First-principles data

1. ScOBr (P4/nmm): r2SCAN+D4 net moment 0.00 μB/formula unit
2. orthorhombic B3CaGaO7 (Cmme): r2SCAN meta-GGA magnetic moment per formula unit 0.00 μB
3. orthorhombic AgFe2O8Sr3 (Pmm2): r2SCAN+U net moment per formula unit 0.00 μB
4. monoclinic Mn2S6Ta (C2/m): rVV10 (remark: doubtful: the k-mesh, or the interpolation on it, may be too coarse; other calculations of this phase find no net moment) total magnetic moment 5.2 μB/formula unit